DFT results

TiBi4 (space group P4/mcc) was studied in r2SCAN+rVV10, where its unit-cell volume (Z = 2) equals 292.0 Å³. Within r2SCAN+SOC, SrPd5 (space group P6/mmm) is found to have a unit cell volume (Z = 1) of 111.3 Å³.